NaLiBe2Sb2 (P-3m1); PBEsol; Θ_D (elastic): 304.5 K
Ag2 Ni1 O4 Pd1 (P2/m); PBEsol; Θ_D (elastic): 319.1 K
Br6 In1 K1 Sr2 (R3); PBEsol; Θ_D (elastic): 121.7 K
zinc metasilicate (Amm2); PBEsol; Θ_D (elastic): 490.7 K
As1 Li2 P1 Sr2 (P6̄m2); LDA; Θ_D (elastic): 382.2 K
Lu1 S2 (C2/m); HSE06; Θ_D (elastic): 292.5 K
Bi1 In2 Se1 (R3̄m); r2SCAN; Θ_D (elastic): 162.1 K
Hf1 Mg1 N4 Ti1 Zn1 (P2/m); N12; Θ_D (elastic): 614.2 K
Au1 Cu1 K2 Se2 (C2/m); PBEsol; Θ_D (elastic): 127.9 K
Ca1 In1 Rh1 Sn1 (Cmc2₁), under an applied pressure of 2 GPa; PBEsol; Θ_D (elastic): 273.9 K
Al1 K2 Rh1 S3 Se1 (Cm), SL with (m, n) = (1, 1); PBEsol; Θ_D (elastic): 370.0 K
rock-salt SrO (Fm-3m); optB88-vdW; Θ_D (elastic): 452.6 K [lab value: Debye temperature = 437.8 K (rock salt, 298 K, from elastic constants, Hill average of single-crystal elastic constants, ultrasonic pulse)]
Ir1 Ti4 Zn3 (Pmmm); PBEsol; Θ_D (elastic): 304.7 K